| compound | functional | result |
|---|---|---|
| SrTa4O11 (11-20)/hexagonal MoTe2 (0001) interface | r2SCAN+rVV10 | shortest distance across the interface 2.96 Å |
| LaCd (110)/LaCrO3 (100) interface | r2SCAN+rVV10 | shortest distance across the interface 2.42 Å; interface dipole barrier 0.29 eV |
| Ni3S2 (10-11)/Ta3N5 (001) interface | r2SCAN+rVV10 | shortest distance across the interface 1.92 Å; interface dipole barrier 0.318 eV |
| Fm-3m Ir(100) on F-43m NbFeSb(100) | r2SCAN+rVV10 | shortest distance across the interface 2.46 Å; interface dipole barrier 1.93 eV |